r2SCAN predicts that Ir6RuNi [P4/mmm] (remark: metallic, and in good metals electrons carry most of the heat) has a ratio of bulk modulus to shear modulus of 1.63, a compressional wave velocity of 5.61 km/s, a transverse sound velocity of 3.26 km/s, an average sound velocity of 3.62 km/s, a θ_Debye of 449 K and a minimum lattice thermal conductivity of 1.2 W m⁻¹ K⁻¹.

r2SCAN gives Na3TlO2 [Pnma] a ratio of bulk modulus to shear modulus of 1.51, a compressional wave velocity of 4.00 km/s, a transverse sound velocity of 2.37 km/s, an average sound velocity of 2.63 km/s, a θ_Debye of 304 K and a minimum lattice thermal conductivity of 0.74 W m⁻¹ K⁻¹.

r2SCAN gives AgNi4Mg5 [P4/mmm] (remark: metallic, and in good metals electrons carry most of the heat) a ratio of bulk modulus to shear modulus of 1.90, a compressional wave velocity of 5.34 km/s, a transverse sound velocity of 2.97 km/s, an average sound velocity of 3.31 km/s, a θ_Debye of 403 K and a minimum lattice thermal conductivity of 1.1 W m⁻¹ K⁻¹.

r2SCAN predicts that Zn3(BO3)2 [C2/c] has a ratio of bulk modulus to shear modulus of 3.13, a compressional wave velocity of 5.73 km/s, a transverse sound velocity of 2.71 km/s, an average sound velocity of 3.05 km/s, a θ_Debye of 407 K and a minimum lattice thermal conductivity of 1.2 W m⁻¹ K⁻¹.